triclinic KC2O2N5 (P-1) was studied in r2SCAN meta-GGA, where its distance to the next valence band equals 0.06 eV.
orthorhombic C6H4CdN2O4S3 (P2_12_12_1) was studied in r2SCAN+rVV10, where its distance to the next valence band equals 0.00 eV.
Within r2SCAN+rVV10, C26H22N2O10S2 (P-1) is found to have a distance to the next valence band of 0.15 eV.
Within r2SCAN meta-GGA, trigonal La2H2TeS (P-3m1) is found to have a distance to the next valence band of 0.00 eV.
rhombohedral AlSc3Na4S8 (R-3m) was studied in r2SCAN meta-GGA, where its distance to the next valence band equals 0.00 eV.
Within r2SCAN meta-GGA, Cd2(CN2)F2 (C2/m) is found to have a distance to the next valence band of 0.93 eV.
trigonal MgBa2H6 (P-3m1) was studied in r2SCAN meta-GGA, where its distance to the next valence band equals 0.00 eV.
orthorhombic lithium trisilicate (Pbcm) was studied in r2SCAN meta-GGA, where its distance to the next valence band equals 0.00 eV.
Within r2SCAN+rVV10, tetragonal TaLi2NaSe4 (P-42m) is found to have a distance to the next valence band of 0.04 eV.
FrSr2Ta3O10 (P4/mmm) was studied in r2SCAN meta-GGA, where its distance to the next valence band equals 0.00 eV.
Within r2SCAN meta-GGA, Ba2(HF2)(PF6)F2 (P-1) is found to have a distance to the next valence band of 0.15 eV.
trigonal Cu2Pt(NH3)2(CN)6 (P-3m1) was studied in r2SCAN+rVV10, where its distance to the next valence band equals 0.00 eV.